Calculated properties

formula & symmetry & system & functional & remark & result \\
\hline
CeEuAl2O6 & Imm2 & - & r2SCAN & - & cell volume per atom 11 Å³/atom \\
Sc$_5$Pd$_4$Si$_6$ & Immm, No. 71 & - & r2SCAN & - & u$_{rms}$(Sc) along a at 298 K 0.078 angstrom; rms displacement u$_{rms}$ of Sc along [010] at T = 298 K 0.075 angstrom; rms vibrational amplitude of scandium in the c direction at 298 K 0.072 angstrom; u$_{rms}$(Pd) along a at 298 K 0.069 angstrom; rms displacement u$_{rms}$ of Pd along [010] at T = 298 K 0.068 angstrom; rms vibrational amplitude of palladium in the c direction at 298 K 0.076 angstrom \\
La$_2$PrNdO$_4$Se$_3$ & Amm2, No. 38 & - & HSE06 & 4f levels left out & calculated E$_g$ (direct) 2.34 eV \\
Sr$_4$MgZn$_3$Ge$_4$ & Imm2, No. 44 & - & PBEsol & - & electronic density of states near the Fermi level (within about 0.4 eV) 0.255 states/eV per atom; Voigt–Reuss–Hill shear modulus 35.76 GPa; Hill Young's modulus E$_H$ 85.37 GPa; ν (Hill average) 0.194; longitudinal wave speed c$_L$ in a polycrystal 4.388 km s⁻¹; transverse sound velocity v$_t$ of the polycrystalline aggregate 2.704 km s⁻¹ \\
TiTaNb$_2$ & Pmmm, No. 47 & - & PBEsol & - & min. optical phonon freq. at Γ (imag. as negative) 85.15 cm⁻¹; electron-phonon coupling constant λ 1.634; mean free path l$_e$ of conduction electrons at 300 K 1.590 nm \\
Nb$_3$CuAu$_2$Zn$_6$ & Cmmm, No. 65 & - & r2SCAN & - & unit-cell edge length a 4.013 angstrom; b lattice parameter 12.06 angstrom; length of lattice vector c 7.578 angstrom; D$_{calc}$ 10.22 g/cm³; mean nearest-neighbor separation 2.696 angstrom; shortest Cu–neighbor distance in the first coordination shell 2.668 angstrom \\
Ba$_3$AgIn & Cmcm, No. 63 & - & r²SCAN+rVV10 & - & rigidity modulus 9.6 GPa; E 24.2 GPa; Poisson ratio 0.27; D$_{calc}$ 5.09 g/cm³; B 17.1 GPa; universal anisotropy index A^U 0.38 \\
TaMo$_2$O$_6$ & P4$_2$nm, No. 102 & - & r²SCAN+U+rVV10 & - & net magnetic moment μ 0.0 Bohr magnetons per atom \\
AgGa$_2$AsSe$_2$ & I$\bar{4}$m2, No. 119 & at T = 300 K & r²SCAN+rVV10 & - & median v$_g$ of heat-carrying phonons along the direction of lowest κ 1.4 km s⁻¹; median relaxation time of heat-carrying phonons along the lowest-κ direction 25 ps \\
Sb$_2$(SO$_4$)$_3$ & P2$_1$/c, No. 14 & point defect N$_\text{O}$, 4e site (0.16, 0.56, 0.4) & HSE06 & further charges may be stable & transition level (+/-) above E$_v$ 1.25 eV; transition level (+/-) below E$_c$ 4.33 eV \\
Ti$_5$P$_3$ & P6$_3$/mcm, No. 193 & - & r2SCAN & - & DOS at E$_F$ 0.87 per eV per atom \\
NpI2Cl5 & P-1 & - & r²SCAN+rVV10 & - & average electron effective mass 0.74 m0 \\
Sc$_6$NiZn$_5$ & Cmmm, No. 65 & - & r2SCAN & - & elastic stiffness constant C$_{11}$ 165 GPa; elastic stiffness constant C$_{12}$ 28.7 GPa; elastic stiffness constant C$_{13}$ 67.1 GPa; elastic stiffness constant C$_{22}$ 169 GPa; elastic stiffness constant C$_{23}$ 63.9 GPa; elastic stiffness constant C$_{33}$ 129 GPa \\
SrTiF6 & Fm-3m & - & r2SCAN & - & unit-cell edge length a 8.581 angstrom; D$_{calc}$ 2.623 g/cm³; mean nearest-neighbor separation 1.943 angstrom \\
Ti3O5 & P2/c & - & r²SCAN+U & - & net magnetic moment μ 0.0 Bohr magnetons per atom \\
Y4CS & P2/m & - & r2SCAN & - & elastic stiffness constant C$_{11}$ 108 GPa; elastic stiffness constant C$_{12}$ 34.2 GPa; elastic stiffness constant C$_{13}$ 27.6 GPa; elastic stiffness constant C$_{22}$ 137 GPa; elastic stiffness constant C$_{23}$ 34.7 GPa; elastic stiffness constant C$_{33}$ 120 GPa \\
SnGeSe3 & P-31m & - & r²SCAN+rVV10 & - & quadrupole asymmetry parameter for selenium 0.62 \\
ZnP$_4$ & P2$_1$/c, No. 14 & - & r2SCAN & - & NN P–P separation 2.18 angstrom; nearest-neighbour bond length d(Zn–P) 2.47 angstrom \\
Pt$_4$Si & P4/nmm, No. 129 & - & r²SCAN+DMFT at 600 K with a fixed double counting & - & magnetic-ion share of the DMFT DOS at the gap edge where that share is smaller (0 if gapless or if a wide band sets the gap) 0.00 % \\
SrAgZnGa & R3m, No. 160 & - & WC & doubtful: it includes the strain energy of another functional's geometry & formation energy per atom -0.3 eV atom⁻¹ \\
ScMgAg2 & Fm-3m & - & r2SCAN & - & bulk modulus 81 GPa \\
PtNi$_7$ & P$\bar{6}$m2, No. 187 & uniaxial strain ∥ [11$\bar{2}$0]: +1% & PBEsol & - & calculated band gap 0.0 eV \\
Fe$_2$MnGa & Immm, No. 71 & - & r2SCAN & - & net magnetic moment μ 2.1 Bohr magnetons per atom \\
BiHfSe & P3m1, No. 156 & - & r²SCAN+rVV10 & - & optical reflectivity R at 450 nm 39 %; optical reflectivity R at 550 nm 51 %; optical reflectivity R at 633 nm 53 %; optical reflectivity R at 650 nm 54 % \\
In$_2$Ga$_2$P$_3$As & Amm2, No. 38 & - & HSE06 & - & calculated largest gap near E$_F$ 1.414 eV; calculated gap between the highest occupied and lowest unoccupied levels 1.414 eV \\
CdCl2-type NiCl$_2$ & R$\bar{3}$m, No. 166 & - & r²SCAN+U+rVV10 & - & Pugh ratio (K/G) 1.72; longitudinal sound velocity v$_L$ 3.92 km s⁻¹; transverse elastic wave velocity v$_t$ 2.24 km s⁻¹; average acoustic velocity 2.49 km s⁻¹; Debye temperature θ$_D$ 274 K; amorphous limit of the lattice thermal conductivity 0.64 W/(m K) \\
Ag$_2$GaAlTe$_4$ & I$\bar{4}$, No. 82 & point defect Mg$_\text{Ga}$, at the allowed chemical potentials that minimize its formation energy & r²SCAN+rVV10 with HSE06 band edges & - & formation energy (charge 0, Fermi level at VBM) 0.85 eV; formation energy (charge -1, Fermi level at VBM) 0.90 eV \\
Ba$_4$CuSb$_3$O$_{12}$ & Im$\bar{3}$m, No. 229 & - & r2SCAN & - & mean Bader charge on barium atoms 1.60 e; mean Bader charge on copper atoms 0.99 e; mean Bader charge on antimony atoms 2.91 e; mean Bader charge on oxygen atoms -1.34 e \\
V$_8$Cr & I4/mmm, No. 139 & - & r2SCAN & - & calculated band gap 0.0 eV \\
ScZrIn6 & P4/mmm & - & r2SCAN & - & interband ε$_2$ at 3 eV 15; interband ε$_2$ at 5 eV 9.1 \\
FePd$_8$ & I4/mmm, No. 139 & - & r2SCAN & - & formation energy per atom -0.1 eV atom⁻¹ \\
Ti$_2$CuAl$_2$ & R3m, No. 160 & uniaxial strain ∥ [0001]: -1% & r2SCAN & - & average transverse strain 0.222 % \\